Simulation summary

- CsCl-type ZrOs: r2SCAN cell volume 35.06 Å³, number of formula units Z 1, volume per atom 17.53 Å³
- anti-PbCl2-type Rb2S: SevenNet-l3i5+D3(BJ) (machine-learned potential) volume of the unit cell (12 atoms) 415.9 Å³
- rhombohedral Mg2HgZn2Te5 (space group R3m): PBEsol cell volume V (hexagonal axes) 939.7 Å³, number of formula units Z 3
- tetragonal Cs2SbBrCl5 (space group I4_1/amd): HSEsol unit cell volume (Z = 8) 2316 Å³, volume per atom 32.16 Å³
- ZrPb (space group Cmcm): PBEsol conventional cell volume 192.6 Å³, number of formula units Z 4
- trigonal Al2PAs (space group P3m1): PET-OMat-S+D3(BJ) (machine-learned potential) cell volume (4 atoms) 85.85 Å³
- rhombohedral Ga2Al2B3Sb7 (space group R3m): PBEsol cell volume V (hexagonal axes) 1008 Å³, number of atoms in the cell 42
- Pd4NiAl5 (space group P4/mmm): r2SCAN+rVV10 volume of the conventional unit cell (10 atoms) 136.2 Å³
- monoclinic InSb2Se4Br (space group C2/m): revPBE (remark: it relaxed far from the starting structure) unit cell volume 1380 Å³, number of atoms in the cell 32
- Fe3CoNi2Ge2 (space group Fmmm): PBEsol unit cell volume (32 atoms) 359.8 Å³
- cubic Al3InN4 (space group P-43m): r2SCAN+D4 unit cell volume 91.81 Å³, number of formula units Z 1, volume per atom 11.48 Å³
- CaInI2Br (space group P21/m): r2SCAN+rVV10 cell volume V 387.1 Å³, number of formula units Z 2, volume per atom 38.71 Å³
- trigonal RbCu2RhBr6 (space group P-31m): r2SCAN+rVV10 unit-cell volume (Z = 1) 303.1 Å³
- orthorhombic Ba2OClF (space group Cmme): r2SCAN+rVV10 unit cell volume (Z = 4) 491.4 Å³
- TaNbC2 (space group P4/mmm): PBE conventional cell volume 44.91 Å³, number of atoms in the cell 4
- rhombohedral V3WTe7Se (space group R3m): r2SCAN+rVV10 cell volume (hexagonal axes) 908.6 Å³, number of atoms in the cell 36, volume per atom 25.24 Å³
- P2Br4 (space group P-1): r2SCAN+D4 volume of the conventional unit cell (6 atoms) 189.6 Å³, volume per atom 31.60 Å³
- monoclinic WPt2S6 (space group C2/m): SCAN+rVV10 unit cell volume (18 atoms) 353.6 Å³
- monoclinic ZrSn2PtSe8 (space group C2/m): PBEsol volume of the unit cell 605.2 Å³, number of atoms in the cell 24
- rhombohedral K2LiAs (space group R3m): PET-OMat-S (machine-learned potential) (remark: doubtful: it relaxed to a cell whose proportions differ from the given one's by over 8%) volume of the unit cell (hexagonal axes) 396.9 Å³, number of formula units Z 3, volume per atom 33.07 Å³
- tetragonal Nb2VRh (space group P4/mmm): HSE06 unit cell volume (4 atoms) 62.00 Å³
- monoclinic TbH2O2Cl (space group P2_1/m): PBEsol (remark: not the ground state) volume of the unit cell 140.3 Å³, number of atoms in the cell 12
- LuAgSe2 (space group I41md): r2SCAN+rVV10 unit cell volume 374.1 Å³, number of atoms in the cell 16
- CaSnS3 (space group P4mm): PBE cell volume V 135.4 Å³, number of formula units Z 1